crystal; symmetry; case; theory; remark; result
NiAs-type scandium monotelluride; -; uniaxial [1-100] strain of +2%, laterally clamped; PET-MAD-S 1.6 (machine-learned potential); -; lowest zone-center optical phonon frequency (negative if imaginary) 115.2 cm⁻¹
Al2ScSn; P4/mmm, #123; -; LDA; -; lowest zone-center optical phonon frequency (negative if imaginary) 136.3 cm⁻¹
NbW3; Immm; -; PBEsol; -; "lowest zone-center optical phonon frequency (negative if imaginary) 153.1 cm⁻¹; λ 0.181; electron MFP at 300 K 25.90 nm"
CoPt2Pd2; I4mm, #107; -; SevenNet-l3i5 (machine-learned potential); -; lowest zone-center optical phonon frequency (negative if imaginary) 57.73 cm⁻¹
ordered Al0.5In0.5OCl; Pmm2, #25; -; optB88-vdW; -; lowest zone-center optical phonon frequency (negative if imaginary) 70.19 cm⁻¹
Cu2AuIn; P4/mmm, #123; -; PBEsol; -; lowest zone-center optical phonon frequency (negative if imaginary) 59.24 cm⁻¹
TaTiSiC3; P3m1, #156; -; MACE-MPA-0 (machine-learned potential); -; lowest zone-center optical phonon frequency (negative if imaginary) 85.81 cm⁻¹
Mg3Pd6Ag2Au; C2/m, #12; -; EAM (force field); doubtful: it relaxed to a cell whose proportions differ from the given one's by over 8%; lowest zone-center optical phonon frequency (negative if imaginary) 54.57 cm⁻¹
HfV3P2; I4mm; +1.5% biaxial strain in the (110) plane, other dimensions held; r²SCAN; -; lowest zone-center optical phonon frequency (negative if imaginary) 110.0 cm⁻¹
wurtzite cadmium telluride; -; +3% (11-20) biaxial strain, out-of-plane dimension fixed; PBEsol+D3(BJ); -; lowest zone-center optical phonon frequency (negative if imaginary) 28.23 cm⁻¹
Tl2H2I3Br; Fmm2, #42; biaxially strained by -1% in the (001) plane; r²SCAN; -; lowest zone-center optical phonon frequency (negative if imaginary) 19.95 cm⁻¹
PtPdIn; C2/m; -; PET-OMAD-S (machine-learned potential); -; lowest zone-center optical phonon frequency (negative if imaginary) 70.95 cm⁻¹